DFT results

Calculations on B2CNi2U (I4/mmm) with MACE-MPA-0 (machine-learned potential) yield a unit-cell volume (Z = 2) of 128.3 Å³.